Calculated properties

AlSiP3 in Pnma, #62, (0 0 1) slab, film 6.1 angstroms in thickness
functional: PET-OMAD-S (machine-learned potential)
surface energy per unit area: 0.49 J m-2

YNiZn in P-62m, (11-20) surface, no spin
functional: r2SCAN
surface energy per unit area: 1.37 J m-2

TiIr3Al2 in P4/mmm, #123, (1 0 3) slab
functional: r2SCAN
surface energy per unit area: 2.07 J m-2

NiNb3S6 in P6_322, #182, (0001) slab
functional: r2SCAN
surface energy per unit area: 0.54 J m-2

Cd2Zn3SSe4 in C2, (100) surface, 18.2 Å film
functional: PBEsol
surface energy per unit area: 0.72 J m-2

K3AsS4 in Pnma, (011) surface, ending in S over KS
functional: r2SCAN+rVV10
surface energy per unit area: 0.33 J m-2

9R-BaRuO3, (10-14) slab, outermost layer a half layer of O, subsurface Ru
functional: r2SCAN
surface energy per unit area: 1.02 J m-2

FeNi4Pt4 in I4/mmm, #139, (4 1 1) slab
functional: r2SCAN
surface energy per unit area: 2.08 J m-2

LiCa3Ni in Pnma, #62, (3 0 1) slab, non-spin-polarized
functional: r2SCAN
surface energy per unit area: 0.41 J m-2

ErYAl2O6 in Pmc2_1, #26, (1 0 0) slab
functional: r2SCAN
surface energy per unit area: 1.87 J m-2

InSn2Sb in Pmmn, #59, (1 1 0) slab
functional: r2SCAN+rVV10
surface energy per unit area: 0.68 J m-2

CdAl4Sb4S in I-4, #82, (1 0 1) slab
functional: r2SCAN+rVV10
surface energy per unit area: 0.70 J m-2